First-principles data

crystal  space group  theory  bulk elastic modulus [GPa]
TiMo₄In  F4̄3m  r2SCAN  191
ZrSnO₃  R3m  r2SCAN  118
Ti₄TaC₄  I4/m  r2SCAN  227
LaY₄LiS₈  I4̄  MACE-MPA-0 (machine-learned potential)  75
Y₅Bi₄S  I4/m  PBEsol  64
Ca₂NiPdGe₂  P4̄m2  r2SCAN  65
Co8Pd  I4/mmm  r2SCAN  199
Ni₆Zn₅Ga  P2/m  r2SCAN  172
YRuGa₅  P4/mmm  HSE06  96
Na2LiBe2F7  P-421m  r2SCAN  42
TlZnGaO₄  R3m  r2SCAN  165
Sc₅TeSe₅  C2/m  r2SCAN  69
Y7Pt3  P63mc  r2SCAN  63
Sr₂MnPd₃As₄  P4̄m2  r2SCAN  86
V₂W₃Mo₄  P3̄m1  r2SCAN  273
YScW₂N₆  C2/c  r2SCAN  125